Computed values

Ga3SiCPN2 (Pm) was studied in r²SCAN, where its average distance between N and its 4 nearest neighbours equals 1.966 Å and its average distance between P and its 4 nearest neighbours equals 2.229 Å.